DFT results

Crystal  Functional  Work per unit area to separate the interface into two free surfaces [J/m^2]  Shortest nearest-neighbor distance across the interface [Å]  ΔΦ (CuS relative to Ti2AlC) [eV]
hexagonal CuS(0001) deposited on hexagonal Ti2AlC(0001)  r2SCAN+rVV10  5.57  2.31  -1.26